Simulation summary

r²SCAN + spin-orbit coupling predicts that TbRhSi3 (space group I4mm) (remark: The undoped crystal's own electrons and holes change the coefficient by 10 μV/K or more up to 10²¹ per cm³ at 300 K, up to 10²¹ at 600 K and up to 10²¹ at 900 K, and the second set's often at heavier doping and lower temperature too. Those values hang on the overlap, and on giving electrons and holes the same relaxation time. In the DFT code and without spin-orbit coupling, HSE06 gives these bands no gap) has an intrinsic S at T = 300 K (DOS scattering model) of 8 μV/K, an intrinsic S at T = 600 K (DOS scattering model) of 12 μV/K and an intrinsic S at T = 900 K (DOS scattering model) of 13 μV/K.

r²SCAN + spin-orbit coupling predicts that ordered Ba0.5Sr0.5BiO3 (space group P21) (remark: The undoped crystal's own electrons and holes change the coefficient by 10 μV/K or more up to 10¹⁸ per cm³ at 600 K and up to 10¹⁹ at 900 K, and the second set's often at heavier doping and lower temperature too. Those values, of which some even have their sign reversed, hang on the gap, and on giving electrons and holes the same relaxation time. r2SCAN usually makes a gap too narrow. HSE06 gives these bands a gap of 1.00 eV) has an intrinsic S at T = 600 K (DOS scattering model) of -474 μV/K and an intrinsic S at T = 900 K (DOS scattering model) of -318 μV/K.

HSE06 + spin-orbit coupling gives LaAsP4 (space group P21/m) an intrinsic S at T = 300 K (DOS scattering model) of -933 μV/K, an intrinsic S at T = 600 K (DOS scattering model) of -541 μV/K and an intrinsic S at T = 900 K (DOS scattering model) of -379 μV/K.

HSE06 + spin-orbit coupling predicts that InGeS3 (space group C2/m) has an intrinsic S at T = 900 K (DOS scattering model) of -772 μV/K.

HSE06 + spin-orbit coupling predicts that Ag2HgSnTe3S (space group Cm) has an intrinsic S at T = 300 K (DOS scattering model) of -726 μV/K, an intrinsic S at T = 600 K (DOS scattering model) of -380 μV/K and an intrinsic S at T = 900 K (DOS scattering model) of -253 μV/K.

r²SCAN + spin-orbit coupling gives Bi3SbS6 (space group P21/m) (remark: The undoped crystal's own electrons and holes change the coefficient by 10 μV/K or more up to 10¹⁹ per cm³ at 900 K, and the second set's often at heavier doping and lower temperature too. Those values, of which some even have their sign reversed, hang on the gap, and on giving electrons and holes the same relaxation time. r2SCAN usually makes a gap too narrow. HSE06 gives these bands a gap of 1.19 eV) an intrinsic S at T = 600 K (DOS scattering model) of -736 μV/K and an intrinsic S at T = 900 K (DOS scattering model) of -495 μV/K.

HSE06 + spin-orbit coupling predicts that Si3As4 (space group P-43m) has an intrinsic S at T = 600 K (DOS scattering model) of -656 μV/K and an intrinsic S at T = 900 K (DOS scattering model) of -442 μV/K.

HSE06 + spin-orbit coupling predicts that the lanthanum zinc tin sulfide La2ZnSnS5 (space group Cmc21) has an intrinsic S at T = 600 K (DOS scattering model) of -424 μV/K and an intrinsic S at T = 900 K (DOS scattering model) of -398 μV/K.